Simulation summary

Q: What does r²SCAN+rVV10 give for PbGeTe$_{2}$ (space group R3m, no. 160)?
A: The unit cell volume (hexagonal axes) is 367.4 Å³, the number of formula units Z is 3 and the volume per atom is 30.62 Å³.

Q: What does PET-OMat-S (machine-learned potential) give for Sr2RhAl (space group R3m)?
A: The unit cell volume (hexagonal axes) is 402.5 Å³, the number of formula units Z is 3 and the volume per atom is 33.54 Å³.

Q: What does DFT-PBEsol give for pyrochlore calcium pyrotantalate?
A: The unit cell volume is 1130 Å³, the number of formula units Z is 8 and the volume per atom is 12.84 Å³.

Q: What does PET-OMAD-S (machine-learned potential) give for TiAu$_{6}$Pb (space group C2/m, no. 12)?
A: The unit cell volume is 295.9 Å³ and the number of atoms in the cell is 16.

Q: What does SG4 give for AgGaSe2 (space group C2/m)?
A: The unit cell volume is 155.6 Å³, the number of formula units Z is 2 and the volume per atom is 19.45 Å³.

Q: What does DFT (r2SCAN) give for CoPt$_{8}$Cu$_{2}$ (space group C2/m, no. 12)?
A: The unit cell volume is 316.6 Å³ and the number of formula units Z is 2.

Q: What does hybrid DFT (HSE06) give for HfZrZn (space group P6$_{3}$/mmc, no. 194)?
A: The unit cell volume (Z = 2) is 119.8 Å³.

Q: What does MACE-MPA-0 (machine-learned potential) give for TiPt$_{2}$Al$_{3}$ (space group P-3m1, no. 164)?
A: The unit cell volume (6 atoms) is 93.65 Å³.

Q: What does DFT (r2SCAN) give for rock-salt hafnium carbide?
A: The unit cell volume (Z = 4) is 99.93 Å³.

Task: estimate the DFT-PBE result for ZrSnO4 (space group I41/a) (remark: doubtful).
Answer: unit cell volume (Z = 4) 281.7 Å³

Task: estimate the PET-OMat-S (machine-learned potential) result for Nb$_{2}$Mo$_{3}$Si (space group Cmmm, no. 65).
Answer: unit cell volume 192.8 Å³, number of atoms in the cell 12 and volume per atom 16.07 Å³

Q: What does DFT (LDA) give for CaSnBr4 (space group C2/m)?
A: The unit cell volume (12 atoms) is 368.0 Å³.

Task: estimate the r²SCAN-L result for Sr$_{2}$FeO$_{3}$ (space group Immm, no. 71).
Answer: unit cell volume 176.3 Å³ and number of atoms in the cell 12

Q: What does HSEsol give for hcp Tm (space group P63/mmc)?
A: The unit cell volume is 60.04 Å³ and the number of atoms in the cell is 2.

Q: What does DFT-PBE give for ZnCd$_{3}$O$_{4}$ (space group P-43m, no. 215)?
A: The unit cell volume is 124.6 Å³, the number of formula units Z is 1 and the volume per atom is 15.57 Å³.

Task: estimate the DFT (r2SCAN) result for Tl$_{8}$Mo$_{3}$O$_{20}$(SeO$_{4}$) (space group P1, no. 1).
Answer: unit cell volume (Z = 1) 475.9 Å³